Computed values

With r2SCAN, we obtain for BCl2KO3Zn2 (space group R32) a largest Pockels coefficient of 0.54 pm/V, a largest n3r of 2.03 pm/V and a largest n3r over the permittivity along the field of 0.44 pm/V.